First-principles data

r²SCAN run on rhombohedral GeNb₂O₆ in No. 146 finished: mean Bader charge (Ge) = 1.38 e, mean Bader charge (Nb) = 2.87 e, mean Bader charge (O) = -1.19 e
r2SCAN+rVV10 with HSE06 band edges run on K₂O(111) (Fm3̄m) on a C(111) (Fd3̄m) substrate finished: valence offset (film less substrate) = 1.80 eV, conduction offset (film less substrate) = -0.286 eV
r2SCAN+U run on zinc-blende cobalt(II) oxide finished: shear modulus = 36 GPa, Young's modulus = 100 GPa; vs experiment: CoO (Fm-3m): Young's modulus = 191 GPa (polycrystal, 298 K); CoO (rock salt, Fm-3m): shear modulus = 72.18 GPa (single crystal, 303 K, Hill average from single-crystal constants, ultrasonic pulse)
r²SCAN run on monoclinic Ag₈Au(BC₄N₄)₇(CN)₄ in No. 8 finished: volume = 18 Å³/atom
r²SCAN run on LiErO2 in I41/amd finished: nearest neighbours (Er–O) = 2.21 Å, nearest neighbours (Li–O) = 2.21 Å
r²SCAN run on HfTi2N2 in Immm finished: elastic constant (C11) = 420 GPa, elastic constant (C12) = 99.1 GPa, elastic constant (C13) = 111 GPa, elastic constant (C22) = 491 GPa, elastic constant (C23) = 122 GPa, elastic constant (C33) = 355 GPa
DFT-LDA run on tetragonal FrMnSb in No. 129 finished: net magnetic moment = 0.0 μB/atom
r²SCAN run on tetragonal beryllium sulfide (BeS) in No. 136, +1% [001] uniaxial strain finished: lattice constant a = 5.897 Å, lattice constant c = 3.497 Å, density = 2.243 g/cm³, mean distance to the nearest neighbour = 2.097 Å, shortest distance from Be to its first shell of neighbours = 2.097 Å, longest distance from Be to its first shell of neighbours = 2.134 Å; vs experiment: unstrained BeS (ZnS type, F-43m): density = 2.36 g/cm³
r²SCAN run on SrIrZn2 in Cmcm finished: unscreened plasma energy of free electrons = 4.32 eV, least unscreened plasma energy over polarisations = 2.81 eV, lowest plasmon = 10.18 eV, plasmonic quality −ε1/ε2 at 633 nm = 0.31, sunlight absorbed by an opaque piece = 42 %, daylight through a 10 nm film = 27 %
r2SCAN+rVV10 run on monoclinic Tl₂ZrS₃ in No. 11 finished: elastic constant (C46) = -9.7 GPa
HSE run on orthorhombic In₂GeS₄ in No. 62, sulfur-on-germanium antisite defect (SGe) (remark: further charges may be stable) finished: transition level above valence band (+2/0) = 0.29 eV, transition level below conduction band (+2/0) = 1.00 eV
r²SCAN run on Ti2NbAlC in P4/mmm finished: wavelength (dip in reflectance) = 690 nm, reflectance (dip in reflectance) = 42 %
PET-OMat-S (machine-learned potential) run on In5AlN3As3 in P3m1 (remark: without LO-TO splitting) finished: highest zone-center phonon frequency = 506 cm-1
r²SCAN run on L12 VPd₃ finished: field gradient Vzz (V) = 0.00 ×10²¹ V/m²
r2SCAN+rVV10 run on F-43m AlP(110) on R-3m B6P(01-12) finished: work of separation = 2.26 J/m², shortest distance across = 1.94 Å, interface dipole = 0.26 eV
r²SCAN run on trigonal CuPdAsO₆ in No. 163 finished: field gradient Vzz (Cu) = 0.97 ×10²¹ V/m², field gradient's asymmetry (Cu) = 0.00, quadrupole coupling size (Cu) = 5.14 MHz, highest NQR line (Cu) = 2.57 MHz, field gradient Vzz (As) = 2.21 ×10²¹ V/m², field gradient's asymmetry (As) = 0.00
GGA-PBEsol run on tetragonal BaCo₂Ge₂ in No. 139 finished: bulk modulus = 74 GPa
r²SCAN run on hexagonal MgHf₄InC₂ in No. 187 finished: reflectance (450 nm) = 43 %, reflectance (550 nm) = 44 %, reflectance (633 nm) = 46 %, reflectance (650 nm) = 49 %
r²SCAN run on ScCoAl5 in P4/mmm finished: formation energy = -0.5 eV/atom
HSE run on calcite-type zinc carbonate finished: calculated band gap = 5.8 eV
r2SCAN+rVV10 run on Rb2PmPuTe4 in P2/m finished: nearest neighbours (Pm–Te) = 3.16 Å, nearest neighbours (Pu–Te) = 3.16 Å, nearest neighbours (Rb–Te) = 3.63 Å
r2SCAN+rVV10 run on monoclinic C₁₀H₁₀Cl₂N₂S₂Zn in No. 15 finished: field gradient Vzz (N) = 2.80 ×10²¹ V/m², field gradient's asymmetry (N) = 0.94, quadrupole coupling size (N) = 1.38 MHz, highest NQR line (N) = 1.36 MHz, field gradient Vzz (Zn) = -0.58 ×10²¹ V/m², field gradient's asymmetry (Zn) = 0.06
r2SCAN+rVV10 run on monoclinic VF₂Cl₂ in No. 13, 4.5 GPa finished: calculated band gap = 0.2 eV
r2SCAN+rVV10 with HSE06 band edges run on hexagonal ordered W₀.₇₅Mo₀.₂₅S₂ in No. 187, sulfur vacancy (VS), 2h site at (1/3, 2/3, 0.44) finished: zero phonon line (hole capture at charge -1) = 0.89 eV, relaxation energy (hole capture at charge -1) = 0.06 eV, emission peak if radiative (hole capture at charge -1) = 0.83 eV, emission width at 300 K (hole capture at charge -1) = 0.13 eV
r²SCAN run on monoclinic AcCN₂F in No. 11 finished: formation energy = -2.0 eV/atom
r2SCAN+rVV10 with HSE06 band edges run on La₂O₂Te(101) (I4/mmm) on an Ag₂GeS₃(100) (Cmc2₁) substrate finished: valence offset (film less substrate) = 0.46 eV, conduction offset (film less substrate) = 1.46 eV
r2SCAN+SOC run on rhombohedral TlTbS₂ in No. 166, negative charge carriers (e⁻) finished: highest power factor over relaxation time (300 K) = 18 ×10¹⁰ W/(m K² s), highest power factor over relaxation time (600 K) = 59 ×10¹⁰ W/(m K² s), highest power factor over relaxation time (900 K) = 95 ×10¹⁰ W/(m K² s)
r²SCAN run on MgAlON in Pca21, neutral N vacancy, N-rich finished: unrelaxed formation energy = 6.10 eV, change of net moment = 1 μB
HSE run on cubic cesium sodium lanthanum bromide finished: calculated least direct gap = 5.51 eV, calculated band gap with spin-orbit coupling = 5.38 eV, calculated least direct gap with spin-orbit coupling = 5.38 eV
BEEF-vdW run on orthorhombic La₂PtAg₃ in No. 25 finished: density of states within about 0.4 eV of the Fermi level = 0.742 states/eV per atom
r2SCAN+D3(BJ) run on RbLiTeCl6 in P312 finished: lowest optical phonon at the zone centre (negative if imaginary) = 43.79 cm⁻¹, mean electronic relative permittivity = 3.012, long-wavelength refractive index (mean over directions) = 1.736, birefringence (extraordinary less ordinary index) = -0.128
r2SCAN+rVV10 run on triclinic C₁₄H₈Cl₄N₂OS in No. 2 finished: electrons per atom (filled shells, N 2p) = 3.5, band centre from the valence band top (filled shells, N 2p) = -4.07 eV, electrons per atom (filled shells, S 3p) = 2.9, band centre from the valence band top (filled shells, S 3p) = -5.79 eV, electrons per atom (filled shells, Cl 3p) = 5.1, band centre from the valence band top (filled shells, Cl 3p) = -3.30 eV